DFT results

cubic perovskite SnPbO3
functional: MACE-MPA-0 (machine-learned potential)
cell volume: 69.93 Å³
number of atoms in the cell: 5